Computed values

We ran PET-OMat-S (machine-learned potential) on Zn5Ni4Ir (space group P4/mmm, #123) and found that its unit cell volume (Z = 1) is 124.4 Å³ and its volume per atom is 12.44 Å³. When MoGd2O2 (space group I4/mmm, #139) is calculated with PET-OMat-S (machine-learned potential), the unit cell volume is 219.0 Å³ and the number of formula units Z is 2. We ran r2SCAN+rVV10 on Au3AcBa2Si3 (space group P63/mmc, #194) and found that its unit cell volume (18 atoms) is 471.6 Å³. We ran r2SCAN+U on Al4Cu3NdO12 (space group Im-3, #204) and found that its unit cell volume is 366.4 Å³ and its number of atoms in the cell is 40. When AlIn2P3 (space group P3m1, #156) is calculated with DFT (PBEsol), the unit cell volume is 283.8 Å³, the number of formula units Z is 2 and the volume per atom is 23.65 Å³. When Zn6Te5Se (space group Cm) is calculated with hybrid DFT (HSE06), the unit cell volume (24 atoms) is 672.2 Å³. We ran DFT-LDA on sodium thioarsenite (space group R3c, #161) and found that its unit cell volume (hexagonal axes, 42 atoms) is 854.8 Å³. We ran Stillinger-Weber (force field) on Hg2SeTe (space group Fdd2, #43) and found that its unit cell volume is 985.9 Å³ and its number of formula units Z is 8. We ran r2SCAN+U on FeY2SbO7 (space group Imma, #74) and found that its unit cell volume is 536.8 Å³, its number of formula units Z is 4 and its volume per atom is 12.20 Å³. When NbNiB (space group C2/m) is calculated with DFT (r2SCAN), the unit cell volume is 131.9 Å³ and the number of formula units Z is 4. When gallium oxide (space group R3m, #160) is calculated with PET-OMat-S+D3(BJ) (machine-learned potential), the unit cell volume (hexagonal axes, Z = 3) is 157.4 Å³. We ran DFT (r2SCAN) on Lu3Mg2VS8 (space group R-3m) and found that its unit cell volume (hexagonal axes) is 940.0 Å³, its number of atoms in the cell is 42 and its volume per atom is 22.38 Å³.